Calculated properties

At the PBE level, TlCu2S2 (space group I4/mmm) shows a total magnetic moment per formula unit of 0.00 Bohr magnetons.

At the r2SCAN+U+rVV10 level, (NH4)2Co[B6O7(OH)6]2·4H2O (space group P-1, #2) shows a total magnetic moment per formula unit of 3.00 Bohr magnetons.

At the r2SCAN level, Ti3GeC2 (space group P63/mmc) shows a total magnetic moment per formula unit of 0.00 Bohr magnetons.

At the r2SCAN level, AlBe4Ti (space group F-43m, #216) shows a total magnetic moment per formula unit of 1.25 Bohr magnetons.

According to PBEsol, AlGaMn2 (space group Pmmm, #47) (remark: other calculations of this phase find no net moment) has a total magnetic moment per formula unit of 4.85 Bohr magnetons.

At the PBE0 level, Mn2O6SnTi (space group R3, #146) shows a total magnetic moment per formula unit of 0.00 Bohr magnetons.

At the r2SCAN+U level, Cs3CoO3(O3) (space group Ima2) shows a total magnetic moment per formula unit of 0.00 Bohr magnetons.

At the r2SCAN level, Ag2BaPb (space group Pmmn, #59) shows a total magnetic moment per formula unit of 0.00 Bohr magnetons.

According to r2SCAN, KBaCo2O6 (space group Pmc21) has a total magnetic moment per formula unit of 0.00 Bohr magnetons.

According to r2SCAN, IrNi9Zr2 (space group P-4m2, #115) has a total magnetic moment per formula unit of 3.5 Bohr magnetons.

At the vdW-DF-cx level, cadmium ferrite (CdFe2O4) (remark: in its own antiferromagnetic order) shows a total magnetic moment per formula unit of 0.00 Bohr magnetons.

At the r2SCAN level, Ca3SiO (space group Pnma) shows a total magnetic moment per formula unit of 0.00 Bohr magnetons.